Calculated properties

With r²SCAN, we obtain for Al1 In1 O3 (space group P6₃/mmc, No. 194) a cell volume V (Z = 2) of 108.7 Å³ and a volume per atom of 10.87 Å³.
With PBE+D3(BJ), we obtain for CuPt-ordered Ga₂PAs a cell volume V (hexagonal axes) of 263.4 Å³, a number of formula units Z of 3 and a volume per atom of 21.95 Å³.
With PBE, we obtain for In5Sn (space group R32) a cell volume V (hexagonal axes) of 498.2 Å³ and a number of atoms in the cell of 18.
Calculations on 2H beta-GaSe with PET-OMAD-S+D3(BJ) (machine-learned potential) yield a cell volume V of 183.5 Å³ and a number of atoms in the cell of 8.
With r²SCAN, we obtain for Zr2RuPtBi2 (space group I-42d) a cell volume V (24 atoms) of 537.6 Å³.
With rVV10, we obtain for Ga2 S1 Te1 (space group P6₃mc, No. 186) a cell volume V of 216.3 Å³ and a number of formula units Z of 2.
With r²SCAN, we obtain for B1 Li1 N2 Zn1 (space group I4̄m2, No. 119) a cell volume V of 119.9 Å³ and a number of formula units Z of 2.
Calculations on Bi2 Cd1 O6 (space group P3̄1m, No. 162) with r²SCAN yield a cell volume V of 127.9 Å³, a number of formula units Z of 1 and a volume per atom of 14.21 Å³.
With GFN1-xTB (tight binding), we obtain for Al4NP2As (space group R3m) a cell volume V (hexagonal axes, 24 atoms) of 462.4 Å³.
Calculations on quartz-type BPO₄ (space group P3₁21, No. 152) with MACE-MPA-0 (machine-learned potential) yield a cell volume V of 180.8 Å³, a number of formula units Z of 3 and a volume per atom of 10.04 Å³.
With HSE06+D3, we obtain for magnesite (MgCO3) (space group R-3c) a cell volume V (hexagonal axes, Z = 6) of 273.9 Å³.
With PET-MAD-S 1.6 (machine-learned potential), we obtain for lonsdaleite Si a cell volume V (4 atoms) of 80.85 Å³.
Calculations on I1 Lu1 S1 (space group R3̄m, No. 166) with PBE yield a cell volume V (hexagonal axes) of 596.9 Å³ and a number of atoms in the cell of 18.
With MACE-MPA-0 (machine-learned potential), we obtain for Cr1 Ta2 (space group I4/mmm, No. 139) a cell volume V of 96.12 Å³ and a number of atoms in the cell of 6.
Calculations on Ag1 Ce1 K1 Te4 (space group Pmmn, No. 59) with r²SCAN+rVV10 yield a cell volume V of 428.1 Å³ and a number of atoms in the cell of 14.
With r²SCAN, we obtain for YPd2In (space group Fm-3m) a cell volume V of 307.7 Å³ and a number of formula units Z of 4.
With rev-vdW-DF2, we obtain for half-Heusler LiZnP a cell volume V of 189.5 Å³ and a number of atoms in the cell of 12.
Calculations on Ge1 Si2 Sn3 (space group Imm2, No. 44) with HISS yield a cell volume V (12 atoms) of 324.9 Å³.
With r²SCAN+rVV10, we obtain for O4 Pb2 Si1 (space group C2, No. 5) a cell volume V (Z = 2) of 242.5 Å³.
Calculations on S1 Se1 Te2 Zn4 (space group Cm, No. 8) with PET-OMat-S (machine-learned potential) yield a cell volume V of 410.5 Å³ and a number of formula units Z of 2.
Calculations on RbNaS (space group F-43m) with LDA yield a cell volume V (12 atoms) of 355.9 Å³.
With r²SCAN+rVV10, we obtain for H3AsO3 (space group R3c) a cell volume V (hexagonal axes) of 443.5 Å³, a number of atoms in the cell of 42 and a volume per atom of 10.56 Å³.
With SevenNet-0 (machine-learned potential), we obtain for B-type Sc₂O₃ a cell volume V of 340.1 Å³ and a number of formula units Z of 6.
With HSE06, we obtain for Au4 Pd1 Y1 (space group F4̄3m, No. 216) a cell volume V of 459.5 Å³, a number of formula units Z of 4 and a volume per atom of 19.15 Å³.